Computed values

Q: What does r2SCAN meta-GGA give for Ba2Au3In6 (space group P-62m)?
A: The E_hull is 39 meV atom⁻¹, the cohesive energy of the solid is 3.18 eV atom⁻¹, the density of states at the Fermi level is 0.45 per eV per atom, the bare linear specific-heat coefficient γb is 11.8 mJ/(mol K²), the D_calc is 8.58 g/cm³ and the formation energy E_f calculated with spin–orbit coupling (SOC) is -0.577 eV atom⁻¹.

Q: What does r2SCAN, quasi-harmonic to first order, at constant pressure, with the electrons' part, if any give for rock-salt YN (space group Fm-3m)?
A: The r2SCAN-calculated heat capacity Cp at room temperature is 42.2 J/(mol K).
Experimentally, it has a heat capacity of 39.3 J/(mol K) (298 K).

Q: What does r2SCAN meta-GGA give for CeCuLa₂S₅ (space group Cmc2₁)?
A: The E_hull is 27 meV atom⁻¹, the cohesive energy of the solid is 5.50 eV atom⁻¹, the density of states at the Fermi level is 0.30 per eV per atom, the bare linear specific-heat coefficient γb is 6.39 mJ/(mol K²) and the D_calc is 5.18 g/cm³.

Q: What does DFT (PBEsol) give for AuCaCuLa (space group F-43m)?
A: The lowest q = 0 optical phonon frequency ν_opt (minus sign if imaginary) is 53.89 cm⁻¹, the mean linear expansion coefficient α at room temperature is 14.75 ppm/°C, the Gruneisen gamma at room temperature is 1.559, the constant-pressure heat capacity (Cp) at room temperature is 101.56 J/(mol K) and the entropy at 298.15 K is 191.76 J/(mol K).

Q: What does DFT (PBEsol) give for Al₄As₂Bi₃Ga (space group I-4m2)?
A: The lowest q = 0 optical phonon frequency ν_opt (minus sign if imaginary) is 28.76 cm⁻¹, the mean linear expansion coefficient α at room temperature is 3.374 ppm/°C, the Gruneisen gamma at room temperature is 0.382, the constant-pressure heat capacity (Cp) at room temperature is 230.9 J/(mol K) and the entropy at 298.15 K is 369.5 J/(mol K).

Task: estimate the r2SCAN meta-GGA result for InNb₁₂Sb₃ (space group Pmmm).
Answer: E_hull 14 meV atom⁻¹, cohesive energy of the solid 5.73 eV atom⁻¹, density of states at the Fermi level 1.06 per eV per atom, bare linear specific-heat coefficient γb 40.0 mJ/(mol K²), D_calc 8.95 g/cm³ and formation energy E_f calculated with spin–orbit coupling (SOC) -0.280 eV atom⁻¹

Task: estimate the PBEsol+DMFT result for AlMoO₄ (space group Cmmm).
Answer: electronic heat capacity coefficient 4.902 mJ/(mol K²)

Task: estimate the r2SCAN meta-GGA result for Cu₁₀Sn₃ co-doped with Pt (2 of 20 Cu sites) and Al (2 of 6 Sn sites) (remark: it fails the test of stability).
Answer: volume change on formation from the elements -6.18 %, enthalpy of formation from the elements -0.136 eV/atom and energy relative to competing phases 0.054 eV/atom

Q: What does r2SCAN meta-GGA give for Al₂Ti₉Zn (space group P4/mmm)?
A: The E_hull is 22 meV atom⁻¹, the cohesive energy of the solid is 4.45 eV atom⁻¹, the density of states at the Fermi level is 0.89 per eV per atom, the bare linear specific-heat coefficient γb is 25.3 mJ/(mol K²) and the D_calc is 4.63 g/cm³.

Task: estimate the PBEsol+DMFT result for a two-dimensional crystal of FeRhSe₂ (space group P-4m2) (1 layer).
Answer: electronic heat capacity coefficient 5.288 mJ/(mol K²)

Q: What does r2SCAN meta-GGA give for Ag₂BaCa₂Sn₂ (space group R-3m)?
A: The E_hull is 8 meV atom⁻¹, the cohesive energy of the solid is 3.23 eV atom⁻¹, the density of states at the Fermi level is 0.11 per eV per atom, the bare linear specific-heat coefficient γb is 1.75 mJ/(mol K²), the D_calc is 5.30 g/cm³ and the formation energy E_f calculated with spin–orbit coupling (SOC) is -0.597 eV atom⁻¹.

Q: What does PBEsol+DMFT give for Mo₃S₈V (space group P-6m2)?
A: The electronic heat capacity coefficient is 11.99 mJ/(mol K²).